First-principles data

## Sr<sub>2</sub>ZrRuO<sub>6</sub> [P4/mmm, tetragonal]
DFT (PBEsol) results
unit-cell volume: 129.5 Å³
number of atoms in the cell: 10

## MgAl<sub>2</sub>HfO<sub>6</sub> [R32, rhombohedral]
DFT (PBEsol) results
unit-cell volume (hexagonal axes, 30 atoms): 283.2 Å³

## Pt<sub>2</sub>Zn<sub>3</sub> [P6<sub>3</sub>/mmc, hexagonal]
PET-OMat-S (machine-learned potential) results
unit-cell volume (10 atoms): 177.0 Å³

## La4O4SeS [P2/c]
DFT (PBE) results
unit-cell volume (Z = 2): 409.0 Å³
volume per atom: 20.45 Å³

## LaFe<sub>2</sub>Al [R3m, rhombohedral]
DFT (r2SCAN) results
unit-cell volume (hexagonal axes): 247.2 Å³
number of atoms in the cell: 12

## Zr<sub>2</sub>NbFe<sub>2</sub> [Immm, orthorhombic]
hybrid DFT (HSE06) results
unit-cell volume (Z = 2): 167.4 Å³

## cubic cesium calcium chloride
DFT (PBE) results
unit-cell volume: 162.9 Å³
number of formula units Z: 1

## La<sub>2</sub>CuAl<sub>2</sub> [C2/m, monoclinic]
DFT (r2SCAN) results
unit-cell volume (Z = 4): 476.4 Å³

## AgGaP<sub>2</sub>Se<sub>6</sub> [C2, monoclinic]
rev-vdW-DF2 results
unit-cell volume (Z = 2): 476.8 Å³

## GaCu [P3m1, trigonal]
DFT (r2SCAN) results
unit-cell volume (Z = 2): 55.90 Å³
volume per atom: 13.98 Å³

## Nb<sub>4</sub>Ag<sub>3</sub>Al<sub>6</sub>Si<sub>3</sub> [Pmm2, orthorhombic]
DFT (PBE) results
unit-cell volume: 261.1 Å³
number of atoms in the cell: 16
volume per atom: 16.32 Å³

## Pt<sub>3</sub>Cu<sub>5</sub> [I-4m2, tetragonal]
PET-OMat-S (machine-learned potential) results
unit-cell volume: 213.6 Å³
number of atoms in the cell: 16
volume per atom: 13.35 Å³

## MgCd5S6 [C222]
DFT (r2SCAN) results
unit-cell volume (24 atoms): 597.7 Å³
volume per atom: 24.91 Å³

## GeTiO<sub>4</sub> [Pmmm, orthorhombic]
DFT (r2SCAN) results
unit-cell volume (Z = 2): 118.6 Å³

## rock-salt SnS [Fm-3m]
r2SCAN+rVV10 results
unit-cell volume: 193.0 Å³
number of formula units Z: 4

## TaNb<sub>2</sub>W<sub>4</sub>Cu [R-3m, rhombohedral]
DFT (PBEsol) results
unit-cell volume (hexagonal axes, Z = 3): 381.5 Å³
volume per atom: 15.90 Å³

## Ta3WMo [C2/m]
EAM (force field) results
unit-cell volume: 340.5 Å³
number of formula units Z: 4

## Hf<sub>6</sub>O<sub>12</sub>(O<sub>2</sub>) [P-1, triclinic]
r2SCAN+rVV10 results
unit-cell volume: 960.8 Å³
number of atoms in the cell: 80

## LaZr<sub>3</sub> [P-6m2, hexagonal]
HISS+SOC results
unit-cell volume (4 atoms): 106.0 Å³

## PtNiCu<sub>6</sub> [P4/mmm, tetragonal]
AM05 results
unit-cell volume: 93.54 Å³
number of atoms in the cell: 8

## ZrFeSn<sub>2</sub> [Cmmm, orthorhombic]
DFT (r2SCAN) results
unit-cell volume (24 atoms): 478.6 Å³
volume per atom: 19.94 Å³

## Ba<sub>2</sub>Pt<sub>4</sub>CuGe<sub>3</sub> [P-4m2, tetragonal]
DFT (PBEsol) results
unit-cell volume: 200.1 Å³
number of atoms in the cell: 10
volume per atom: 20.01 Å³

## Cs<sub>3</sub>SO<sub>4</sub>F [I4/mcm, tetragonal]
hybrid DFT (HSE06) results
unit-cell volume: 786.1 Å³
number of formula units Z: 4

## Zr<sub>4</sub>FePd [P4/mmm, tetragonal]
SevenNet-l3i5 (machine-learned potential) results
unit-cell volume: 116.2 Å³
number of atoms in the cell: 6
volume per atom: 19.36 Å³